Benchmark for Cs2UO4 (I4/mmm)

### Formation energy
| source | value | notes |
|---|---|---|
| measured | -461 kcal/mol, or -2.856 eV/atom | formation enthalpy, 298 K |
| measured | -1928 kJ/mol, or -2.8546 eV/atom | formation enthalpy, 298.15 K |
| measured | -1928.5 kJ/mol, or -2.8554 eV/atom | formation enthalpy, powder, 298.15 K, from HF cycle, solution calorimetry |
| r2SCAN+U | -2.807 eV/atom | calculated |
| r2SCAN+rVV10 | -2.886 eV/atom | calculated |
| DFT-PBE | -2.619 eV/atom | calculated |
| GAM | -2.367 eV/atom | calculated |
| r2SCAN+D3(BJ)-ATM | -2.866 eV/atom | calculated |
| r2SCAN+D4 | -2.861 eV/atom | calculated |
| SevenNet-0 (machine-learned potential) | -2.684 eV/atom | calculated |
| MACE-MPA-0 (machine-learned potential) | -2.785 eV/atom | calculated |
| DFT-r2SCAN | -2.839 eV/atom | calculated |
| DFT-PBEsol | -2.662 eV/atom | calculated |
| DFT-HSE06 | -2.75 eV/atom | calculated |

### Lattice constant c
| source | value | notes |
|---|---|---|
| measured | 14.833 Å | ceramic, 298 K, spark plasma sintered sample, powder XRD |
| measured | 14.831 Å | ceramic, 298 K, hot-pressed sample, powder XRD |
| DFT-PBEsol | 14.83 Å | calculated |
| DFT-HSE06 | 15.08 Å | calculated |
| DFT-r2SCAN | 14.98 Å | calculated |

### Density
| source | value | notes |
|---|---|---|
| measured | 6.57 g/cm³ | ceramic, 298 K, theoretical density from X-ray lattice parameters, hot-pressed sample, powder XRD |
| DFT-PBE | 6.26 g/cm³ | calculated |
| DFT-r2SCAN | 6.495 g/cm³ | calculated |
| r2SCAN+rVV10 | 6.65 g/cm³ | calculated |
| DFT-HSE06 | 6.43 g/cm³ | calculated |
| r2SCAN+U | 6.48 g/cm³ | calculated |

### Lattice constant a
| source | value | notes |
|---|---|---|
| measured | 4.4 Å | ceramic, 298 K, hot-pressed sample, powder XRD |
| DFT-r2SCAN | 4.403 Å | calculated |
| DFT-HSE06 | 4.396 Å | calculated |
| DFT-PBEsol | 4.371 Å | calculated |